Calculated properties

| compound | symmetry | case | theory | remark | CBM effective mass [m₀] |
|---|---|---|---|---|---|
| TbHoCl<sub>6</sub> | C2, no. 5 | - | r2SCAN+rVV10 | - | 1.30 |
| LiScBr<sub>4</sub> | P2/m, no. 10 | - | r2SCAN+D3(BJ) | doubtful | 1.28 |
| CuSe<sub>4</sub>S<sub>2</sub>Br<sub>2</sub> | P-1, no. 2 | - | r2SCAN+rVV10 | - | 4.80 |
| Y<sub>2</sub>OI<sub>3</sub> | C2/m, no. 12 | - | r2SCAN+rVV10 | - | 1.20 |
| NaCuC<sub>2</sub> | P4/mmm, no. 123 | - | MGGAC | - | 0.36 |
| GeSb2Te4 | - | sheet, +2% uniaxial strain along a shortest lattice vector | DFT (LDA) | doubtful: the gap is so narrow that the bands may be inverted | 0.10 |
| double perovskite La<sub>2</sub>NiIrO<sub>6</sub> | - | - | r2SCAN+U | - | 2.80 |
| V(PO<sub>4</sub>)(OH) | P-1, no. 2 | - | r2SCAN+U | - | 3.20 |
| TaCl<sub>3</sub>Br | C2/m, no. 12 | - | r2SCAN+D3(BJ) | - | 2.18 |
| Mg<sub>2</sub>SiGeSe<sub>6</sub> | R3, no. 146 | - | DFT-r2SCAN | - | 0.36 |
| KUS3 | Pm-3m | - | r2SCAN+rVV10 | - | 3.40 |
| RbNaPb2As2 | P3m1 | - | r2SCAN+rVV10 | - | 0.27 |
| Li2Ba2AsBi | P-6m2 | on the lattice of Li2Ba2SbBi | WC | - | 0.10 |
| ZnCd<sub>4</sub>Se<sub>5</sub> | I-4, no. 82 | - | DFT-PBEsol | - | 0.06 |
| InSbS<sub>4</sub> | P2/m, no. 10 | - | r2SCAN+rVV10 | - | 0.62 |
| NaMnP<sub>2</sub>O<sub>7</sub> | P2<sub>1</sub>, no. 4 | - | r2SCAN+U | - | 14.00 |